Compound; Space group; Method; Result
famatinite-type Ga3InN4; -; r²SCAN+D3(BJ); "cell volume 195.4 Å³; number of formula units Z 2"
Cu2In2Pd5; Cmmm; r²SCAN; "cell volume (Z = 4) 547.2 Å³; volume per atom 15.20 Å³"
CdMgTe4Zn2; I-4; DFT-LDA; "cell volume 482.8 Å³; number of formula units Z 2"
strontium zincate (SrZnO2); Pnma; HSE; "cell volume 220.9 Å³; number of formula units Z 4"